Simulation summary

We ran r2SCAN on Cr4SnS8 (space group F-43m) and found that its magnetic moment per atom is 0.00 Bohr magnetons per atom.

We ran r2SCAN on YCo6Si4 (space group P-6m2) and found that its magnetic moment per atom is 0.00 Bohr magnetons per atom.

When uranium trisilicide (space group Pm-3m) is calculated with PBE+D3, the magnetic moment per atom is 0.00 Bohr magnetons per atom.

When NiPt (space group P1) is calculated with r2SCAN, the magnetic moment per atom is 0.61 Bohr magnetons per atom. In the lab, NiPt (disordered, Fm-3m) shows a saturation moment per atom of 0.25 μB (disordered, vibrating sample magnetometer).

When Mn6CoRh (space group P4/mmm) is calculated with r2SCAN, the magnetic moment per atom is 1.00 Bohr magnetons per atom.

We ran r2SCAN+rVV10 on SrNi3O4 (space group Cmmm) and found that its magnetic moment per atom is 0.25 Bohr magnetons per atom.

When cubic cerium(IV) oxide is calculated with r2SCAN, the magnetic moment per atom is 0.00 Bohr magnetons per atom.

We ran r2SCAN on Ce2AuSi3 (space group P-6m2) and found that its magnetic moment per atom is 0.00 Bohr magnetons per atom.

When MnCo (space group Pm-3m) (biaxial ε_∥ = +3.6%, (110) plane) is calculated with HSE06, the magnetic moment per atom is 2.86 Bohr magnetons per atom.

We ran r2SCAN+U+rVV10 on Fe2RhI8 (space group Cm) and found that its magnetic moment per atom is 0.00 Bohr magnetons per atom.

When Cs3AuGe4 (space group Pmmn) is calculated with r2SCAN, the magnetic moment per atom is 0.00 Bohr magnetons per atom.

We ran HSE06 on La2GaAlO6 (space group P2_1/c) and found that its magnetic moment per atom is 0.00 Bohr magnetons per atom.

When CsTlCuCl6 (space group C2) is calculated with r2SCAN+U+rVV10, the magnetic moment per atom is 0.11 Bohr magnetons per atom.

When Li5FeBr8 (space group Cmmm) is calculated with r2SCAN+U, the magnetic moment per atom is 0.00 Bohr magnetons per atom.

We ran HISS on Sr2CoZnO2Se2 (space group P3m1) (remark: not the ground state) and found that its magnetic moment per atom is 0.38 Bohr magnetons per atom.

When Ba2CrUS6 (space group C2/m) is calculated with r2SCAN, the magnetic moment per atom is 0.00 Bohr magnetons per atom.

We ran r2SCAN on La6MgGe2 (space group Immm) and found that its magnetic moment per atom is 0.11 Bohr magnetons per atom.

When C8H20Cu4N2O18P4 (space group P-1) is calculated with r2SCAN+rVV10, the magnetic moment per atom is 0.00 Bohr magnetons per atom.

We ran r2SCAN on Y6Fe2Ga (space group Immm) and found that its magnetic moment per atom is 0.00 Bohr magnetons per atom.

When NaTa3O8 (space group Ibam) is calculated with r2SCAN, the magnetic moment per atom is 0.00 Bohr magnetons per atom.

When ZrNbC2 (space group R-3m) is calculated with r2SCAN, the magnetic moment per atom is 0.00 Bohr magnetons per atom.

When Nb2CrB6 (space group P6/mmm) is calculated with PBEsol, the magnetic moment per atom is 0.16 Bohr magnetons per atom.

When C12H10Mn2N4O10 (space group P21/c) is calculated with r2SCAN+rVV10, the magnetic moment per atom is 0.00 Bohr magnetons per atom.

We ran r2SCANh on MnGa4 (space group Im-3m) (remark: in its own antiferromagnetic order) and found that its magnetic moment per atom is 0.00 Bohr magnetons per atom.